Simulation summary

* Y3RuGe2 (space group Pnma): r2SCAN minimum plasma frequency over all directions 0.80 eV, ħω_p (largest principal component) 2.26 eV, plasma frequency along the a axis 0.92 eV, plasma frequency for light polarized along b 2.26 eV, unscreened plasma frequency along c 0.80 eV, rms electron velocity at the Fermi level 1.77 10⁵ m/s
* CaF2 (space group Pnma), substitutional Sc on the Ca site, growth conditions most conducive to defect formation: r²SCAN with HSE06 band edges E_form (EF at midgap) -1.69 eV
* quartz (SiO2) (space group P3_221), pair made of a K interstitial defect and substitutional Mg on the Si site: HSE06 (remark: the host may rearrange around Mg_Si–K_i(+1); Mg_Si–K_i(+1) may not be converged; shallow levels aren't counted) highest stable charge state 1 e
* Ta2Pd2GeSi (space group Pmc21): PET-OMat-S (machine-learned potential) G_VRH 66.93 GPa, E_Hill 179.5 GPa, Voigt-Reuss-Hill Poisson ratio ν_VRH 0.341, longitudinal acoustic velocity (polycrystalline average) 4.814 km/s, polycrystalline shear wave velocity 2.365 km/s, Debye temperature ΘD from the average sound velocity 316.3 K
* crystalline Mo3ZrC4/Al2O3 gate stack, with 4.5 O/nm² at the interface: r²SCAN with HSE06 band edges (remark: a learned potential made the glass; doubtful) p-type SBH 3.863 eV
* RuOCl2 (space group Immm), at 600 K: r²SCAN+rVV10 (remark: These force constants put the top of the spectrum at 860 cm⁻¹, where frozen waves give 912, so the fit is doubtful) median mean free path (MFP) of heat-conducting phonons 31 nm, median group velocity of heat-carrying phonons 3.8 km/s, median τph (heat carriers) 6.9 ps
* CuHg2AlS4 (space group I-4): PET-MAD-S 1.6 (machine-learned potential) lowest ω_opt(Γ) (< 0 if imaginary) 34.35 cm-1, average lattice thermal conductivity at 300 K 0.607 W/m·K, κL (⊥ c, 300 K) 0.633 W/m·K, c-axis phonon thermal conductivity κph at T = 300 K 0.555 W/m·K, lattice thermal conductivity (κxx + κyy + κzz)/3 at 300 K with one isotope per element 0.608 W/m·K
* YRh on 6H-SiC(0001): r²SCAN with HSE06 band edges (remark: this method failed its lab check) n-type SBH 0.98 eV, p-type SBH 1.93 eV
* MgHfPdCu (space group F-43m): r2SCAN real dielectric function ε1(633 nm) -3.9, imaginary part of the dielectric function at 633 nm 6.8
* BSeF (space group R3m): r2SCAN powder d_eff 2.88 pm/V, maximum SHG coefficient d for parallel pump and harmonic polarizations 3.48 pm/V, Miller coefficient 0.070 pm/V
* Zr2VCrGe2 (space group Immm): r2SCAN (remark: doubtful) spin polarisation near the Fermi level 13.98 %, maximum local spin moment 2.810 μ_B
* LuScVMoC4(10-13) surface (space group P-6m2): PBEsol surface energy 2.30 J/m^2